- Ca1 Pb1 Pd1 in P-62m: r²SCAN ε_2^inter(0.5 eV) 27, ε_2^inter(0.75 eV) 30, ε_2^inter(1 eV) 43, ε_2^inter(1.25 eV) 31, ε_2^inter(1.5 eV) 20, ε_2^inter(2 eV) 26
- LiAu5 in Cmmm: r²SCAN ε_2^inter(3 eV) 7.8, ε_2^inter(5 eV) 4.8
- Cu2 In1 Tm2 in P4/mbm: r²SCAN ε_2^inter(3 eV) 11, ε_2^inter(5 eV) 5.9
- La3 Rh4 Si4 in Immm: r²SCAN ε_2^inter(3 eV) 14, ε_2^inter(5 eV) 8.2